Calculated properties

| crystal | space group | theory | remark | result |
|---|---|---|---|---|
| Cr1 S8 V4 | P63/mmc | r2SCAN meta-GGA | may be too low, without LO-TO splitting | maximum phonon frequency 442 1/cm |
| BaFe4O7 | P63/m | r2SCAN+U | - | maximum phonon frequency 808 1/cm; mean phonon frequency 338 1/cm; Debye characteristic temperature from the first moment of the phonon spectrum 649 K; maximum phonon gap width Δω_max 80 1/cm; ZPE 62.9 meV per atom; constant-volume specific heat capacity at 298 K 0.496 kJ/(kg K) |